Computed values

* CsIO<sub>4</sub> (I4<sub>1</sub>/a): HSE06 theoretical smallest direct gap 4.75 eV
* VZrHfO<sub>6</sub> (P3m1): BLYP (remark: doubtful: it includes the strain energy of another functional's geometry) formation energy per atom -3.06 eV/atom
* sulfur–gallium complex in a silicon layer of thickness 1.9 µm and dopant density 2×10¹⁴ cm⁻³: VASP (PBE, one k-point) E − E<sub>VBM</sub> of the first defect level 0.685 eV, last defect level's depth below E<sub>c</sub> 0.469 eV
* InTe, 2D sheet, parallel bilayer, Te-on-Te stacking: PET-OMat-S+D3(BJ) (machine-learned potential) interlayer binding energy of the bilayer 0.173 J m⁻²